Within PBEsol, BaAu2SiTe3Se [P1] (+1.6% uniaxial strain along [100]) is found to have a theoretical E_g (direct) of 0.275 eV.
Within HSE06, GdHoCu2O2Se2 [P4mm] (remark: 4f levels left out) is found to have a theoretical E_g^dir of 2.39 eV.
Within r2SCAN, ZrTaN3 [Pnma] is found to have a formation energy of the most stable exchange antisite pair of 0.73 eV.
TiFe4Si3 [P4/mmm] (at 600 K) was studied in r2SCAN, where its phonon frequency at 50% of cumulative κ_lat (grain size 100 nm) equals 216 cm-1 and its phonon frequency at 90% of cumulative κ_lat (grain size 100 nm) equals 333 cm-1.